DFT results

HSE run on sinoite (disilicon dinitride oxide), Cr interstitial (Cr_i) (remark: further charges may be stable) finished: (2+/+) thermodynamic transition level above the valence band edge = 2.11 eV, (2+/+) thermodynamic transition level below the conduction band edge = 4.47 eV, (+/-) thermodynamic transition level above the valence band edge = 5.17 eV, (+/-) thermodynamic transition level below the conduction band edge = 1.42 eV, (-/2-) thermodynamic transition level above the valence band edge = 6.22 eV, (-/2-) thermodynamic transition level below the conduction band edge = 0.36 eV
r²SCAN run on CuV2O6 (copper(II) metavanadate) (#15), at a temperature of 300 K finished: volumetric heat capacity at constant volume = 2.33 MJ/(m³ K)
GW (G₀W₀@r2SCAN) run on inverse perovskite Sr3GeO (#62), +2.4% strain applied along the [010] axis (remark: doubtful: the k-mesh, or the interpolation on it, may be too coarse) finished: calculated lowest direct bandgap = 0.810 eV
DFT-LDA run on Mg6ZnSi (#200) (remark: doubtful) finished: density of electronic states g(E) within roughly 0.2 eV on either side of the Fermi level = 0.298 states/eV per atom
r2SCAN with HSE06 band edges run on RuAsP (#31), Ge incorporated on the P sublattice (Ge_P) finished: (0/-) thermodynamic transition level above the valence band edge = 0.01 eV, (0/-) thermodynamic transition level below the conduction band edge = 0.99 eV
r2SCAN+rVV10 with HSE06 band edges run on MgHg3Se4 (#215), Li incorporated on the Mg sublattice (Li_Mg), at the allowed chemical potentials that minimize its formation energy (remark: further charges may be stable) finished: formation energy with the Fermi level at midgap = 0.44 eV
r²SCAN run on YPt4 (#74) finished: Y 4d partial density of states at the Fermi level per eV per Y atom = 0.17, Pt 5d partial density of states at the Fermi level per eV per Pt atom = 0.67
r2SCAN+rVV10 run on amorphous Al70Ta24Ti6 oxide (remark: a learned potential made the glass) finished: harmonic lattice specific heat CV at 100 K = 0.164 J/(g K), harmonic lattice specific heat CV at 150 K = 0.271 J/(g K), harmonic lattice specific heat CV at 200 K = 0.364 J/(g K), harmonic lattice specific heat CV at 250 K = 0.438 J/(g K), harmonic lattice specific heat CV at 300 K = 0.497 J/(g K), harmonic lattice specific heat CV at 400 K = 0.576 J/(g K)
r²SCAN run on RhTaO4 (#13) finished: VB1–VB2 splitting = 0.36 eV
r²SCAN run on LaNiO6Br (#149), parallel spin configuration finished: net spin moment = 0.22 μB per atom
r2SCAN, against HSE06's band edges run on YCu2ScTe2Se2 (#160), H interstitial (H_i) finished: position of the defect's donor level below E_CBM = 1.11 eV, depth of the deepest CTL from the closest band edge = 0.07 eV, acceptor CTL w.r.t. VBM = 0.07 eV, defect formation energy of interstitial hydrogen in the +1 charge state for EF at the top of the valence band = 1.79 eV
r2SCAN+rVV10 run on C2H7N5O4 (#14) finished: VB1–VB2 splitting = 0.00 eV
r²SCAN run on Ti3InH (#221) finished: electric field gradient (EFG) Vzz at titanium nuclei = -2.79 ×10²¹ V/m², electric field gradient asymmetry η at the titanium nucleus = 0.24, magnitude of the Ti quadrupole coupling constant = 16.7 MHz, maximum titanium nuclear quadrupole resonance (NQR) frequency = 3.55 MHz, electric field gradient (EFG) Vzz at indium nuclei = 0.14 ×10²¹ V/m², electric field gradient asymmetry η at the indium nucleus = 0.00
r2SCAN with HSE06 band edges run on Hf3ZrO8 (#1), Zr vacancy (V_Zr), at the allowed chemical potentials that minimize its formation energy finished: E_form at the VBM (q = +1) = 5.59 eV, E_form at the VBM (q = 0) = 6.76 eV, E_form at the VBM (q = -1) = 8.19 eV, E_form at the VBM (q = -2) = 9.85 eV, E_form at the VBM (q = -3) = 11.58 eV, E_form at the VBM (q = -4) = 13.44 eV
r²SCAN run on Hf6O (#162) finished: E_form = -0.85 eV per atom
rVV10 run on C10H9N3 (#2), at p = 1 GPa (remark: doubtful) finished: electron effective mass = 6.15 m_0